Calculated properties

compound, space group, method, D(EF) [per eV per atom]
monoclinic Pa1 Rb3 S6 U2, "C2/m, no. 12", r²SCAN+rVV10, 0.43